MnCoSi [P63/mmc]
functional: LDA
remark: other calculations of this phase find no net moment
magnetic moment: 2.25 μB/formula unit

monoclinic ZrCu [Cm]
functional: r2SCAN+rVV10
remark: the magnetic order is undecided
net moment: 0.07 μB/formula unit

SmPd3Tl5 [Amm2]
functional: r2SCAN
remark: 4f moments left out
total magnetic moment: 0.00 μB per formula unit

tetragonal CoNiCu [P4/nmm]
functional: r2SCAN
magnetic moment per formula unit: 2.37 μB

monoclinic LaLuOSe2 [P21/m]
functional: r2SCAN+rVV10
net magnetic moment: 0.00 μB/formula unit

monoclinic IrV2NbO8 [C2/m]
functional: vdW-DF-C09
remark: another spin order may be lower
net magnetisation: 1.65 μB per formula unit

La7Ti8Sb8AsO48 [P1]
functional: HSE06
net magnetic moment: 0.00 μB/formula unit

monoclinic molybdenum sesquisulfide (Mo2S3) [P21/m]
functional: BLYP
net magnetic moment: 0.00 μB per formula unit

orthorhombic Mg2In6Sn [Fmmm]
functional: r2SCAN+rVV10
net magnetisation: 0.00 μB per formula unit

rhombohedral TlScO2 [R-3m]
functional: r2SCAN
total spin moment: 0.00 μB per formula unit

trigonal LaAlBr [P-3m1]
functional: r2SCAN+rVV10
magnetic moment: 0.00 μB/formula unit

orthorhombic Ca2Fe2TaN5 [Pnma]
functional: r2SCAN
total spin moment: 0.00 μB per formula unit

AlCr2O5 [Cmcm]
functional: r2SCAN
net moment: 5.00 μB/formula unit

tetragonal Cd2GaTaN4 [I-4]
functional: r2SCAN
net moment: 0.00 μB/formula unit

monoclinic V2PAsS6 [Cm]
functional: LDA
remark: another spin order may be lower
magnetic moment per formula unit: 4.0 μB

rhombohedral zinc tin arsenide (ZnSnAs2) [R3m]
functional: r2SCAN+rVV10
total spin moment per formula unit: 0.00 μB